Computed values

Q: What does MACE-MPA-0 (machine-learned potential) give for ordered Hf0.5Ti0.5W3 [Cmmm]?
A: The bulk modulus K is 266 GPa.